| formula | space group | method | r2SCAN-calculated heat capacity Cp at 300 K [J/(mol K)] |
|---|---|---|---|
| Ca3ZnAl4O10 | Pca21 | r2SCAN, quasi-harmonic to first order, at constant pressure, with the electrons' part, if any | 326 |
| C15 CaNi2 | Fd-3m | r2SCAN, quasi-harmonic to first order, at constant pressure, with the electrons' part, if any | 73.8 |
| VSiO3 | C2/c | r2SCAN, quasi-harmonic to first order, at constant pressure, with the electrons' part, if any | 83.0 |
| YReCo | Imma, No. 74 | r2SCAN, quasi-harmonic to first order, at constant pressure, with the electrons' part, if any | 73.8 |